- tetragonal SiS2 in I-42d, cobalt on the silicon site (CoSi): HSE06 charge-state transition level (+1/0) referenced to the VBM 0.06 eV, charge-state transition level (+1/0) under the CBM 4.15 eV, charge-state transition level (0/-1) referenced to the VBM 1.03 eV, charge-state transition level (0/-1) under the CBM 3.17 eV, charge-state transition level (-1/-2) referenced to the VBM 2.17 eV, charge-state transition level (-1/-2) under the CBM 2.04 eV
- Ruddlesden-Popper SrLa2Al2O7, fluorine on the oxygen site (FO), 2b site (0, 0, 0.5): r²SCAN with HSE06 band edges (remark: further charges may be stable) charge-state transition level (+1/0) referenced to the VBM 4.35 eV, charge-state transition level (+1/0) under the CBM 0.02 eV